compound & space group & case & theory & remark & result & experiment \\
\hline
InGaS$_2$Se & Cmc2$_1$, No. 36 & two-dimensional structure, 3 layers thick & HSE06+D3 & - & cleavage energy 0.2 J/m2 & - \\
Pb$_4$Ge$_3$Sn & Cmm2, No. 35 & - & TASK & - & density of states within about 0.2 eV of the Fermi level 0.193 states/eV per atom & - \\
La3Co4Ni11 & Cmmm & - & r²SCAN & - & bulk modulus 137 GPa & - \\
SrRhPdAs$_2$ & I$\bar{4}$m2, No. 119 & - & r²SCAN & - & unscreened plasma energy of free electrons 4.01 eV; least unscreened plasma energy over polarisations 3.82 eV; lowest plasmon 13.31 eV; plasmonic quality −ε1/ε2 at 633 nm 0.28; sunlight absorbed by an opaque piece 46 %; daylight through a 10 nm film 41 % & - \\
Ti$_2$GaC(0001) [P6$_3$/mmc] deposited on Ru(0001) [P6$_3$/mmc] & - & - & r2SCAN+rVV10 & - & work of separation 5.53 J/m²; shortest distance across 2.49 Å; contact potential -0.346 eV & - \\
Ti$_5$Rh$_3$ & Im$\bar{3}$m, No. 229 & - & PBEsol & - & density of states within about 0.4 eV of the Fermi level 1.050 states/eV per atom & - \\
NaZn$_2$(SeO$_3$)$_2$(OH) & Pnma, No. 62 & - & r²SCAN & - & energy above hull 0.0 meV/atom; cohesive energy 3.72 eV/atom; density 4.21 g/cm³ & NaZn2(SeO3)2(OH) (orthorhombic): density = 4.18 g/cm³ (single crystal, calculated from X-ray cell) \\
La3Mg3IrPt2 & P-62m & - & r²SCAN & - & unscreened plasma energy of free electrons 3.03 eV; least unscreened plasma energy over polarisations 2.73 eV; lowest plasmon 12.08 eV; plasmonic quality −ε1/ε2 at 633 nm 0.52; sunlight absorbed by an opaque piece 40 %; daylight through a 10 nm film 38 % & - \\
Cd$_{0.861}$Pb$_{0.139}$Se & P6$_3$mc, No. 186 & randomly substituted solid solution & r2SCAN+rVV10 & - & formation energy -0.7 eV/atom & - \\
rutile HfO2 & P42/mnm & interstitial Hf & r2SCAN with HSE06 band edges & further charges may be stable & transition level above valence band (+1/0) 4.67 eV; transition level below conduction band (+1/0) 0.97 eV; transition level above valence band (0/-1) 5.15 eV; transition level below conduction band (0/-1) 0.49 eV & - \\
CuCNH$_2$S$_2$ & P2$_1$2$_1$2$_1$, No. 19 & - & r²SCAN & without LO-TO splitting & highest zone-center phonon frequency 3528 cm-1 & - \\
Hg3O2(BF4)I2 & P21/c & - & HSE06 & - & theoretical band gap 1.1 eV & - \\
ZrGe$_2$ (zirconium digermanide) & Cmcm, No. 63 & (001) surface plane, a half-occupied layer of ZrGe$_2$ termination above ZrGe$_2$ & r²SCAN & - & work function 4.4 eV & - \\
Ba$_2$Eu$_2$BiAsO & I4mm, No. 107 & - & HSE06 & - & theoretical band gap 0.3 eV & - \\
Mg$_2$Fe$_3$GeSi$_2$N$_8$ & P1, No. 1 & - & r2SCAN+DMFT at 600 K with a fixed double counting, paramagnetic, with an assumed rate for phonons & - & resistivity at 600 K by DMFT 4840 μΩ cm; paramagnet's Seebeck coefficient at 600 K by DMFT 19 μV/K & - \\
SnGeO$_4$ & I4$_1$md, No. 109 & valence-band holes & r2SCAN + spin-orbit coupling & - & Seebeck coefficient at 900 K (doping 1e+18 per cm³) 698 μV/K; Seebeck coefficient at 900 K (doping 1e+19 per cm³) 500 μV/K; Seebeck coefficient at 900 K (doping 1e+20 per cm³) 305 μV/K; Seebeck coefficient at 900 K (doping 1e+21 per cm³) 136 μV/K & - \\
W2OsB2 & Pnnm & - & r²SCAN & - & colour CIELAB (L*) 81; colour CIELAB (a*) 0.00; colour CIELAB (b*) 2; colour CIELAB (C*) 2 & - \\
Cd$_2$Zn$_3$Se$_5$ & R3m, No. 160 & - & PBEsol & doubtful & static dielectric constant 11 & - \\
beta-silicon nitride & - & substitutional Pd on the Si site & HSE06 & - & transition level above valence band (+1/0) 0.38 eV; transition level below conduction band (+1/0) 5.38 eV; transition level above valence band (0/-1) 1.54 eV; transition level below conduction band (0/-1) 4.23 eV; transition level above valence band (-1/-2) 2.66 eV; transition level below conduction band (-1/-2) 3.11 eV & - \\
2D heterostructure ZrS$_3$/Sb$_2$Te$_2$Se & - & - & r2SCAN+rVV10 & - & binding energy 15.63 meV/Å²; spacing 3.514 Å; interface dipole 0.042 eV & - \\
USbBi & P4/nmm & +2.4% biaxial strain in the (001) plane & HSE06 & - & density of states within about 0.4 eV of the Fermi level 0.380 states/eV per atom; largest spin moment on one atom 2.110 μB & - \\
Pd$_3$S(111) [Cmcm] deposited on SrZrO$_3$(100) [Pm$\bar{3}$m] & - & - & r2SCAN+rVV10 & this method failed a lab check: work of separation & work of separation 1.47 J/m² & - \\
Fe(SeO4)F & C2/c & - & r2SCAN+U & - & electrons per atom (filled shells, F 2p) 5.7; band centre from the valence band top (filled shells, F 2p) -2.95 eV & - \\
YMo$_2$Fe$_2$ & I4/mmm, No. 139 & - & r2SCAN + spin-orbit coupling & - & orbital moments (spins along c, Fe) 0.027 μB & - \\
Yb$_2$Co$_3$O$_8$ & C2, No. 5 & - & r2SCAN+U & - & mean Bader basin volume (Yb) 12.7 Å³; mean Bader basin volume (Co) 7.1 Å³; mean Bader basin volume (O) 11.7 Å³ & - \\
HgCdTe$_2$(100) [P$\bar{4}$m2] [zincblende (110)] deposited on Ca$_4$Bi$_2$O(001) [I4/mmm], coincidence cell 2 & - & - & r2SCAN+rVV10 with HSE06 band edges & - & valence offset (film less substrate) -0.878 eV; conduction offset (film less substrate) -1.37 eV & - \\
Hf$_6$MnGe$_2$ & P$\bar{6}$2m, No. 189 & - & r²SCAN & - & states at the Fermi level 0.53 per eV per atom & - \\
BaCu(CO$_3$)F$_2$ & P6$_3$/m, No. 176 & T/K = 300 & r²SCAN & - & cubic forces at classical thermal displacements percent of harmonic 16; four phonon percent of heat carrying phonons scattering 12; tunnelling percent of conductivity 13 & - \\
Au(100) [Fm$\bar{3}$m] deposited on SrNbO$_3$(010) [Pnma] & - & - & r2SCAN+rVV10 & - & work of separation 1.99 J/m²; shortest distance across 3.28 Å; contact potential 2.73 eV & - \\
Li$_4$OBr$_2$(100) & I4/mmm, No. 139 & slab thickness = 7.8 Å & HSE12s & - & theoretical band gap 5.4 eV & - \\
TiPt$_2$Al(110) & P4/mmm, No. 123 & slab thickness = 6.0 Å & r²SCAN & - & theoretical band gap 0.0 eV & - \\
SrCrAsO6 & P312 & - & r2SCAN+U & - & mean electron effective mass 5.60 m_e & - \\